compound & space group & case & theory & remark & result \\
\hline
BiLaO$_{3}$ & Pnma & - & r²SCAN & - & total (electronic + ionic) dielectric constant 27.5 \\
Mg3RuIr2Sn3 & P-62m & - & r²SCAN & - & avg. Bader charge (Mg) 1.61 e; avg. Bader charge (Ru) -1.27 e; avg. Bader charge (Ir) -1.92 e; avg. Bader charge (Sn) 0.09 e \\
TaCa$_{2}$N$_{3}$ & Cmc2$_{1}$ & absolute temperature 300 K & r²SCAN & - & phonon thermal conductivity in the a direction inside one 100 nm grain 6.1 W/(m K); single-grain lattice thermal conductivity κ$_{l}$ (b axis, 100 nm grain) 6.4 W/(m K); c-axis κ$_{ph}$ within one 100 nm crystallite 11 W/(m K) \\
Co2NiRh & Pmma & - & r²SCAN & - & ρλ figure of merit along the worst transport axis 8.00 ×10⁻¹⁶ Ω m²; transport spin polarization P$_{t}$ 34 % \\
Fe2CoPd & P-6m2 & on the lattice of Fe2CoNi & GGA-PBEsol & - & average nearest-neighbour interatomic distance 2.409 angstrom; mean distance between the palladium site and the 12 closest atoms 2.516 angstrom \\
Ru(0001)/Mg$_{2}$Ge(111) interface & - & - & r2SCAN+rVV10 & this method failed a lab check: work of separation & interface separation energy 2.16 J m⁻² \\
UBa$_{2}$KO$_{5}$ & Immm & - & r2SCAN+U & - & electron m* (∥ b) 1.4 m0; effective electron mass in the c direction 2.1 m0; electron effective mass along [100] 4.3 m0 \\
Ag$_{6}$MgY$_{2}$ & C2/m & - & r²SCAN & - & ρλ figure of merit along the worst transport axis 18.8 ×10⁻¹⁶ Ω m² \\